First-principles data

We ran PBEsol on Mg3Y2Lu2Co2 (C2/m) (C2/m order with 75% unlike pairs) and found that its longitudinal speed of sound in a polycrystal is 3.796 km/s, its transverse speed of sound in a polycrystal is 2.067 km/s and its elastic Debye temperature is 243.8 K.
We ran HSE06 on Sr4Ru2CoNiSi4 (I-42m) and found that its longitudinal speed of sound in a polycrystal is 4.252 km/s, its transverse speed of sound in a polycrystal is 2.659 km/s and its elastic Debye temperature is 302.5 K.